Ba$_4$Sr$_5$Au$_2$ (space group No. 10) was studied in r²SCAN+rVV10, where its atomisation energy per atom equals 2.62 eV/atom, its crystallographic density D$_x$ equals 3.93 g cm⁻³ and its DFT+SOC formation energy equals -0.238 eV/atom.

Within r2SCAN, Tl$_2$MoSe$_4$ (space group No. 121) is found to have a formation energy of -0.48 eV/atom.

Within r2SCAN, Ta$_2$Cr$_4$C$_3$As$_3$ (space group No. 15) is found to have a centre of gravity of the occupied As 4s states with respect to the Fermi energy of -11.87 eV, a per-atom electron population of the occupied As(4p) states of 3.7 and a centre of gravity of the occupied As 4p states with respect to the Fermi energy of -4.03 eV.

cubic Si(111) deposited on cubic BAs(110) was studied in r²SCAN+rVV10, where its shortest nearest-neighbor distance across the interface equals 2.05 Å.